Q: What does r2SCAN give for CaFe2Al2B in #123 (remark: metallic, and in good metals electrons carry most of the heat)?
A: The B/G is 1.23, the speed of sound (longitudinal) is 6.88 km/s, the vt is 4.30 km/s, the average elastic wave velocity vm is 4.74 km/s, the Debye temp. is 570 K and the minimal lattice thermal conductivity (k_min) is 1.4 W/m-K.

Q: What does r2SCAN give for RbCaFe4As4 in #123 (remark: metallic, and in good metals electrons carry most of the heat)?
A: The B/G is 1.99, the speed of sound (longitudinal) is 3.88 km/s, the vt is 2.13 km/s, the average elastic wave velocity vm is 2.38 km/s, the Debye temp. is 258 K and the minimal lattice thermal conductivity (k_min) is 0.60 W/m-K.

Q: What does r2SCAN give for LaTa4O12 in Im-3m (remark: metallic, and in good metals electrons carry most of the heat)?
A: The B/G is 1.84, the speed of sound (longitudinal) is 7.20 km/s, the vt is 4.04 km/s, the average elastic wave velocity vm is 4.50 km/s, the Debye temp. is 550 K and the minimal lattice thermal conductivity (k_min) is 1.4 W/m-K.

Q: What does r2SCAN+rVV10 give for CdZnSe2 in Cm?
A: The B/G is 2.93, the speed of sound (longitudinal) is 3.99 km/s, the vt is 1.93 km/s, the average elastic wave velocity vm is 2.17 km/s, the Debye temp. is 220 K and the minimal lattice thermal conductivity (k_min) is 0.51 W/m-K.

Task: estimate the r2SCAN result for AgGaO2 in Pna21.
Answer: B/G 7.21, speed of sound (longitudinal) 4.58 km/s, vt 1.57 km/s, average elastic wave velocity vm 1.78 km/s, Debye temp. 222 K and minimal lattice thermal conductivity (k_min) 0.75 W/m-K

Q: What does r2SCAN give for ScPdAu in #107 (remark: metallic, and in good metals electrons carry most of the heat)?
A: The B/G is 3.06, the speed of sound (longitudinal) is 4.16 km/s, the vt is 1.98 km/s, the average elastic wave velocity vm is 2.23 km/s, the Debye temp. is 256 K and the minimal lattice thermal conductivity (k_min) is 0.67 W/m-K.

Task: estimate the r2SCAN+rVV10 result for Ba6PdPt2 in P-31m (remark: metallic, and in good metals electrons carry most of the heat).
Answer: B/G 2.53, speed of sound (longitudinal) 2.06 km/s, vt 1.05 km/s, average elastic wave velocity vm 1.17 km/s, Debye temp. 98 K and minimal lattice thermal conductivity (k_min) 0.18 W/m-K

Q: What does r2SCAN+rVV10 give for CaLa5Te6 in #12 (remark: metallic, and in good metals electrons carry most of the heat)?
A: The B/G is 2.19, the speed of sound (longitudinal) is 3.84 km/s, the vt is 2.05 km/s, the average elastic wave velocity vm is 2.29 km/s, the Debye temp. is 211 K and the minimal lattice thermal conductivity (k_min) is 0.43 W/m-K.

Task: estimate the r2SCAN result for BaF4 in #11.
Answer: B/G 2.84, speed of sound (longitudinal) 4.35 km/s, vt 2.13 km/s, average elastic wave velocity vm 2.39 km/s, Debye temp. 295 K and minimal lattice thermal conductivity (k_min) 0.82 W/m-K

Task: estimate the r2SCAN result for MgPd9In2 in #123 (remark: metallic, and in good metals electrons carry most of the heat).
Answer: B/G 4.15, speed of sound (longitudinal) 4.38 km/s, vt 1.87 km/s, average elastic wave velocity vm 2.11 km/s, Debye temp. 251 K and minimal lattice thermal conductivity (k_min) 0.72 W/m-K

Q: What does r2SCAN give for Y2MgIr4Ge3 in #115 (remark: metallic, and in good metals electrons carry most of the heat)?
A: The B/G is 3.37, the speed of sound (longitudinal) is 4.48 km/s, the vt is 2.07 km/s, the average elastic wave velocity vm is 2.33 km/s, the Debye temp. is 264 K and the minimal lattice thermal conductivity (k_min) is 0.70 W/m-K.

Task: estimate the r2SCAN result for WIrB4 in #187 (remark: metallic, and in good metals electrons carry most of the heat).
Answer: B/G 1.63, speed of sound (longitudinal) 6.81 km/s, vt 3.95 km/s, average elastic wave velocity vm 4.39 km/s, Debye temp. 619 K and minimal lattice thermal conductivity (k_min) 1.8 W/m-K

Task: estimate the r2SCAN result for ScRuAl in #107.
Answer: B/G 1.71, speed of sound (longitudinal) 6.42 km/s, vt 3.68 km/s, average elastic wave velocity vm 4.09 km/s, Debye temp. 480 K and minimal lattice thermal conductivity (k_min) 1.2 W/m-K

Task: estimate the r2SCAN+rVV10 result for Ba4Hf3S10 in #139.
Answer: B/G 1.85, speed of sound (longitudinal) 4.83 km/s, vt 2.70 km/s, average elastic wave velocity vm 3.01 km/s, Debye temp. 304 K and minimal lattice thermal conductivity (k_min) 0.65 W/m-K

Task: estimate the r2SCAN result for YWN2 in Pnma (remark: metallic, and in good metals electrons carry most of the heat).
Answer: B/G 1.52, speed of sound (longitudinal) 6.61 km/s, vt 3.91 km/s, average elastic wave velocity vm 4.34 km/s, Debye temp. 564 K and minimal lattice thermal conductivity (k_min) 1.5 W/m-K

Q: What does r2SCAN give for BaRh2Zn3 in #63 (remark: metallic, and in good metals electrons carry most of the heat)?
A: The B/G is 3.47, the speed of sound (longitudinal) is 3.90 km/s, the vt is 1.78 km/s, the average elastic wave velocity vm is 2.01 km/s, the Debye temp. is 223 K and the minimal lattice thermal conductivity (k_min) is 0.58 W/m-K.